Computed values

Q: What does r²SCAN give for Zr6PdZn in Pm-3?
A: The nearest-neighbour Zr–Zr distance is 2.73 angstrom, the distance between the nearest zirconium and palladium atoms is 3.06 angstrom and the distance between the nearest zirconium and zinc atoms is 3.07 angstrom.